Sc4As3S (Cmmm) by HISS -> unit cell volume (16 atoms) 314.4 Å³
Ba2ZrPbO6 (Fm-3m) by PBE -> unit cell volume 634.0 Å³, number of formula units Z 4
Zn2AgSc (Fm-3m, cubic) by SevenNet-l3i5 (machine-learned potential) -> unit cell volume (16 atoms) 272.6 Å³
Cu4Au (I4/m, tetragonal) by PBEsol -> unit cell volume 125.4 Å³, number of atoms in the cell 10
tetragonal LiH2N by MACE-MPA-0 (machine-learned potential) -> unit cell volume (32 atoms) 268.5 Å³
Zr3Ca4O10 (I4/mmm, tetragonal) by rigid-ion Morse (force field) -> unit cell volume (Z = 2) 484.4 Å³
HfSc2MgO6 (R-3, rhombohedral) by PET-OMAD-S+D3(BJ) (machine-learned potential) -> unit cell volume (hexagonal axes) 349.8 Å³, number of formula units Z 3
NiCoAl (F-43m) by MACE-MPA-0 (machine-learned potential) -> unit cell volume (12 atoms) 166.6 Å³
Rb2V3O8 (P4bm) by r²SCAN -> unit cell volume 443.3 Å³, number of formula units Z 2, volume per atom 17.05 Å³
TiSnS2Se2 (P3m1) by rev-vdW-DF2 -> unit cell volume (Z = 1) 135.5 Å³
K2MnS2 (Ibam) by r²SCAN+rVV10 -> unit cell volume (Z = 4) 522.2 Å³, volume per atom 26.11 Å³
InCu2ScO4 (P-3m1, trigonal) by LDA -> unit cell volume 101.6 Å³, number of formula units Z 1
EuMgBi2 (Fmmm) by r²SCAN -> unit cell volume 984.5 Å³, number of formula units Z 8
InAuSr2 (Amm2, orthorhombic) by r²SCAN -> unit cell volume 261.8 Å³, number of atoms in the cell 8
Ge3Bi2S6 (R3m, rhombohedral) by rVV10 -> unit cell volume (hexagonal axes) 800.4 Å³, number of formula units Z 3
Zn5CdMgO7 (R3m, rhombohedral) by PBEsol -> unit cell volume (hexagonal axes, Z = 3) 521.1 Å³, volume per atom 12.41 Å³
PdKRbC2 (P3m1, trigonal) by r²SCAN -> unit cell volume (Z = 1) 126.2 Å³
Co2NiLiF8 (Cmmm, orthorhombic) by r²SCAN+U -> unit cell volume (24 atoms) 261.8 Å³
HgPoS2 (R-3m, rhombohedral) by optB86b-vdW -> unit cell volume (hexagonal axes, 12 atoms) 334.7 Å³
VNICl3 (P-1, triclinic) by PET-MAD-S 1.6+D3(BJ) (machine-learned potential) -> unit cell volume (Z = 2) 306.4 Å³
Hg6SeTe5 (P3m1, trigonal) by Stillinger-Weber (force field) -> unit cell volume 392.7 Å³, number of atoms in the cell 12
ordered Li2ZnSi0.5Ge0.5O4 (Pm, monoclinic) by PBEsol -> unit cell volume (16 atoms) 166.6 Å³, volume per atom 10.41 Å³
WZr3Si2 (Fmm2, orthorhombic) by TM -> unit cell volume (Z = 4) 421.1 Å³
Lu2SeS (P4/mmm, tetragonal) by PET-OMAD-S (machine-learned potential) -> unit cell volume 81.90 Å³, number of formula units Z 1